Compound  Space group  Method  Remark  Result
Fe5Pd2Pt  Cmmm  EAM (force field)  -  volume of the conventional unit cell 203.8 Å³; number of formula units Z 2
Al7Cu16Ga8LaTe32  P-4  HSEsol  -  volume of the conventional unit cell 1743 Å³; number of formula units Z 1; volume per atom 27.23 Å³
Li3Te4V  Pm-3m  PBEsol  -  conventional cell volume 204.7 Å³; number of formula units Z 1
Br3Cs2F3In2  R3m  PET-MAD-S 1.6 (machine-learned potential)  -  cell volume (hexagonal axes, Z = 3) 861.0 Å³
Al8Nb2Ti  C2/m  PET-OMat-S (machine-learned potential)  -  unit cell volume (22 atoms) 356.2 Å³
Ni2CuIn  I-4m2  PBEsol  -  unit cell volume (Z = 2) 102.3 Å³
hafnium(IV) carbonate (Hf(CO3)2)  I-42d  r²SCAN+rVV10  -  unit cell volume (36 atoms) 468.4 Å³
SSe4Y5  I4/mmm  r2SCAN  -  unit cell volume 467.2 Å³; number of formula units Z 2; volume per atom 23.36 Å³
Al3BaMg  I-4m2  LDA  -  unit-cell volume 237.0 Å³; number of formula units Z 2
PdV5  Cmmm  r2SCAN  -  unit cell volume 161.2 Å³; number of atoms in the cell 12
AlFSe  C2/m  SCAN+rVV10  -  volume of the unit cell (12 atoms) 227.5 Å³
O6Sr2TiZr  Amm2  TPSS  doubtful  unit cell volume 265.4 Å³; number of formula units Z 2
palladium diarsenide (PdAs2)  C2/c  r2SCAN  -  volume of the conventional unit cell (Z = 4) 239.0 Å³; volume per atom 19.92 Å³
zirconium triselenide (ZrSe3)  P2_1/m  BEEF-vdW  -  cell volume 208.6 Å³; number of formula units Z 2
Ag5Cd8  I-43m  r2SCAN  -  cell volume 1005 Å³; number of formula units Z 4; volume per atom 19.32 Å³
AlAsInP  R3m  PBE  -  conventional cell volume (hexagonal axes) 299.1 Å³; number of atoms in the cell 12; volume per atom 24.93 Å³
C2MoSi  R3m  r²SCAN+SOC  -  cell volume (hexagonal axes, Z = 3) 139.3 Å³
Li2SiTe3  Cmc2_1  r²SCAN+rVV10  -  unit cell volume (24 atoms) 704.6 Å³
O2Sm2Te  I4/mmm  r2SCAN  -  volume of the conventional unit cell 204.2 Å³; number of atoms in the cell 10; volume per atom 20.42 Å³
CaGe4LaRu4  P4/mmm  HSE06  -  cell volume 183.4 Å³; number of atoms in the cell 10
BiO6Sc2Ti  R3  PBE  -  unit-cell volume (hexagonal axes, Z = 3) 381.6 Å³
SSb2Te2  R-3m  vdW-DF3-opt2  -  cell volume (hexagonal axes) 444.1 Å³; number of formula units Z 3
Hf5Zr4B2C8  R-3m  r2SCAN  -  volume of the conventional unit cell (hexagonal axes) 703.4 Å³; number of formula units Z 3
Fe2O8Si2Sr  P-3  PBE+U  -  volume of the unit cell (13 atoms) 195.9 Å³; volume per atom 15.07 Å³